When monoclinic CaTa₂O₁₁P₂ [No. 15] is calculated with r²SCAN, the electron mass (at 2° from c) is 0.67 m_e, the electron mass (along b) is 22 m_e and the electron mass (at 2° from the normal to the bc plane) is 28 m_e.
When triclinic Ag₂Te₄O₁₁ [No. 2] is calculated with r²SCAN, the electron mass (at 9° from b) is 0.75 m_e, the electron mass (at 9° from the normal to the bc plane) is 1.2 m_e and the electron mass (at 3° from the normal to the ab plane) is 1.9 m_e.
When trigonal magnesium mercury zinc fluoride (MgHgZnF₆) [No. 163] is calculated with r²SCAN, the electron mass (in the ab plane) is 0.53 m_e and the electron mass (along c) is 0.52 m_e.
When orthorhombic strontium lead tin chloride (SrPb₂SnCl₈) [No. 47] is calculated with r2SCAN+rVV10, the electron mass (along c) is 0.36 m_e, the electron mass (along a) is 0.36 m_e and the electron mass (along b) is 0.97 m_e.
When triclinic C₈H₁₂ClN₃O [No. 2] is calculated with r2SCAN+rVV10, the electron mass (at 10° from a) is 3.0 m_e, the electron mass (at 2° from [011]) is 14 m_e and the electron mass (at 23° from [01−1]) is 17 m_e.
We ran r²SCAN on Bi11O16(PO4) [P1] and found that its electron mass (at 14° from [101]) is 2.9 m_e, its electron mass (at 18° from [011]) is 12 m_e and its electron mass (at 4° from [11−1]) is 16 m_e.
When RbNaAl2Cl8 [R-3] is calculated with r2SCAN+rVV10, the electron mass (in the ab plane) is 0.42 m_e and the electron mass (along c) is 0.45 m_e.
We ran r2SCAN+U on CaAc2VO6 [P21/c] and found that its electron mass (at 2° from the normal to the ab plane) is 2.1 m_e, its electron mass (along b) is 4.2 m_e and its electron mass (at 2° from a) is 4.3 m_e.
We ran r²SCAN on monoclinic RbEuSe₂O₈ [No. 12] and found that its electron mass (along b) is 16 m_e and its electron mass (along a) is 24 m_e.
When K2Mo2O5(C2O4)2·2H2O [P21/c] is calculated with r2SCAN+U+rVV10, the electron mass (along c) is 8.8 m_e.
We ran r2SCAN+rVV10 on tetragonal thallium zinc tin sulfide (Tl₂ZnSnS₄) [No. 121] and found that its electron mass (in the ab plane) is 0.55 m_e and its electron mass (along c) is 0.24 m_e.
We ran r2SCAN+U on MgV2(PO4)2(OH)2 [P-1] and found that its electron mass (at 4° from a) is 16 m_e.